r2SCAN predicts that YScNi₂ [Amm2, orthorhombic] has a reflectance at 450 nm of 53 %, a reflectance at 550 nm of 55 %, a reflectance at 633 nm of 58 % and a reflectance at 650 nm of 59 %.
r2SCAN gives IrGe [Pnma, orthorhombic] a resistivity ρ at 300 K of 34.3 μΩ cm.